Simulation summary

Zr3MoS4Se2Te2 (P1)
functional: HSE06+D3(BJ)
remark: another spin order may be lower
magnetic moment: 2.00 μB/formula unit

La₂IrSi (P-3m1, trigonal)
functional: DFT-PBE
magnetic moment: 0.00 μB/formula unit

Li3GaO3 (R-3)
functional: r2SCAN+rVV10
magnetic moment: 0.00 μB/formula unit

Li₃Nb₄S₈ (P-3m1, trigonal)
functional: DFT-r2SCAN
magnetic moment: 0.00 μB/formula unit

Na₂InSn (P-3m1, trigonal)
functional: r2SCAN+rVV10
magnetic moment: 0.00 μB/formula unit

La3AlC3 (Pmma)
functional: r2SCAN+rVV10
magnetic moment: 0.00 μB/formula unit

NdPd₃S₄ (Pm-3n, cubic)
functional: DFT-r2SCAN
remark: 4f moments left out
magnetic moment: 0.00 μB/formula unit

Ni₈Zn₃Si₁₃ (R-3, rhombohedral)
functional: DFT-r2SCAN
magnetic moment: 0.00 μB/formula unit

Rb₂MnW₃O₁₂ (R-3m, rhombohedral)
functional: PBE+U
remark: another spin order may be lower
magnetic moment: 3.01 μB/formula unit

TiTaC₂ (R-3m, rhombohedral)
functional: DFT-r2SCAN
magnetic moment: 0.00 μB/formula unit

tetratitanium heptoxide (P-1, triclinic)
functional: revPBE+D3
magnetic moment: 0.83 μB/formula unit

CaInI3 (Cmcm)
functional: HSEsol
magnetic moment: 0.00 μB/formula unit